Computed values

Cu2TiAs2 (P-3m1), on the lattice of Cu2HfAs2 / PBEsol+DMFT / maximum PM-phase persistent d-shell moment 0.178 μ_B / instantaneous d-shell moment (maximum over sites) 1.597 μ_B / quasiparticle mass renormalization 1.204
Zr2InN (R-3m, No. 166) / r²SCAN / resistivity temperature coefficient α at 300 K 0.40 % per K / resistivity ρ at T = 77 K 3.8 μΩ cm / 8 nm wire resistivity at 300 K along the best of three axes 50 μΩ cm / electronic mean free path λ at T = 300 K weighted by contribution to the current 6.5 nm / τ_Drude (300 K) 10 fs / electronic thermal conductivity κe at 300 K estimated using the Wiedemann-Franz law 24 W m⁻¹ K⁻¹
Nb2Ni5Te6 (P-1) / r²SCAN / density of states at the Fermi energy including spin-orbit interaction 0.46 per eV per atom
DyPtGe2 (Immm, No. 71) / r²SCAN / average interband contribution to Im(ε) in the 800–2500 nm range 22
Ba3Ti2O6 (I4/mmm, No. 139) / r2SCAN+DMFT at 600 K / smaller of the magnetic-ion shares of the valence and conduction band edge states in DMFT, taken as 0 when no gap exists or a wide band sets it 0.00 %
Bi2Si2O7 (C2/m, No. 12), P dopant on a Si site (P_Si), at the defect's most favorable μ limit / r2SCAN with HSE06 band edges (remark: further charges may be stable) / E_form (EF at midgap) -0.24 eV
Ba2Zn4GaSi3 (P-4m2, No. 115) / r²SCAN (remark: metallic, and in good metals electrons carry most of the heat) / Pugh's ductility index (B/G) 1.79 / P-wave velocity VP 4.47 km/s / transverse sound velocity 2.53 km/s / average speed of sound 2.81 km/s / Debye temperature TD 305 K / lower limit of lattice thermal conductivity 0.70 W m⁻¹ K⁻¹
Ca3(BO3)2 (R-3c) / r²SCAN / Vzz at the Ca nucleus 3.52 ×10²¹ V/m² / Ca-site field-gradient asymmetry parameter 0.19 / magnitude of e²qQ/h at the Ca site 3.47 MHz / highest zero-field quadrupole resonance frequency of the Ca nuclei 0.741 MHz / Vzz at the B nucleus 2.72 ×10²¹ V/m² / B-site field-gradient asymmetry parameter 0.00
Fm-3m BaTe(100) on Fd-3m ZnAl2S4(100) / r2SCAN+rVV10 / work of separation 0.52 J/m^2 / shortest interfacial contact distance 2.72 Å / interfacial dipole -1.19 eV
Zr5Ir6Zn (Immm, No. 71) / r²SCAN / spectral reflectance R(λ) at 450 nm 47 % / spectral reflectance R(λ) at 550 nm 53 % / spectral reflectance R(λ) at 633 nm 56 % / spectral reflectance R(λ) at 650 nm 56 %
NaAs4O6At (P6/mmm, No. 191) / r2SCAN+rVV10 / energy above the convex hull 0.0 meV atom⁻¹ / ρ_calc 4.82 g cm⁻³ / formation enthalpy with spin-orbit coupling -1.277 eV/atom
Li2ZnSnSe4 (Pc), Li on Zn's site / r2SCAN with HSE06 band edges / free-to-bound emission linewidth at 300 K (electron capture in charge state 0) 0.34 eV
Co5Pt7 (Cm, No. 8), neutral Pt-on-Co antisite (Pt_Co) (site 3 of 5), supercell size: 36 atoms / r²SCAN / density of states within about 0.4 eV of the Fermi energy 0.754 states/eV per atom / spin polarization P close to the Fermi level -41.75 % / net spin magnetisation per cell 35.94 μ_B / largest atomic spin magnetic moment 2.240 μ_B
Dy3InC (Pm-3m, No. 221) / r²SCAN / mean Bader atomic volume of dysprosium 18.8 Å3 / mean Bader atomic volume of indium 43.7 Å3 / mean Bader atomic volume of carbon 17.9 Å3
V2MoO6 (P42/mnm) / HSE / calculated Eg (one spin channel) 3.77 eV
YFe2GeSi (I4mm, No. 107), (001) in-plane biaxial strain of +0.75% / HSE (remark: doubtful: the run may have ended in a false, metastable or unconverged electronic or spin state) / minimum optical phonon frequency ω_min at the Γ point (imaginary modes negative) -558.0 1/cm
HfBe5 (P6/mmm) / r²SCAN / plasma frequency 3.86 eV / RMS Fermi velocity 4.63 ×10⁵ m/s / resistivity–mean free path product (ρλ) 18.1 ×10⁻¹⁶ Ω m² / ħω_p,min 3.72 eV / ħω_p (max) 3.93 eV / resistivity × MFP along the best axis 16.9 ×10⁻¹⁶ Ω m²
BaZn2As2 (Fddd, No. 70), 300 K / r2SCAN+rVV10 / lattice thermal conductivity (kL) 1.9 W m⁻¹ K⁻¹ / lattice thermal conductivity without isotope scattering 1.9 W m⁻¹ K⁻¹ / κph with boundary scattering for 100 nm grains 1.4 W m⁻¹ K⁻¹ / lattice component of thermal diffusivity 1.1 mm²/s / isochoric heat capacity per unit volume 1.67 MJ/(m³ K) / heat-capacity-weighted mean anharmonic linewidth relative to frequency (%) 3.3
tellurium dioxide (101)/silica (101) (P41212) junction / r2SCAN+rVV10 with HSE06 band edges / valence-band offset (film minus the substrate) 1.80 eV / conduction-band offset (film minus the substrate) -1.63 eV
SbNO (Cc, No. 9) / HSE / calculated band gap 2.63 eV
ZnCd3O4 (Pm-3m) / GGA-PBEsol / density of states within about 0.4 eV of the Fermi energy 0.216 states/eV per atom
Ba2CuAgSb2 (P-6m2, No. 187) / r2SCAN+rVV10 / minimum Ag–Sb interatomic distance 2.73 Å / minimum Cu–Sb interatomic distance 2.73 Å / minimum Ba–Cu interatomic distance 3.58 Å
RbLi2PSe4 (I-42m) / r2SCAN+rVV10 / mean Bader atomic volume of rubidium 25.5 Å3 / mean Bader atomic volume of lithium 4.3 Å3 / mean Bader atomic volume of phosphorus 14.8 Å3 / mean Bader atomic volume of selenium 38.6 Å3
ordered Mg0.5Cd0.5SiP2 (I-4, No. 82) / r²SCAN (remark: signs depend on the cell's orientation) / electronic EO coefficient r41^el -2.97 pm/V / electronic EO coefficient r63^el -2.94 pm/V / electronic EO coefficient r13^el -0.21 pm/V / electronic EO coefficient r51^el -0.21 pm/V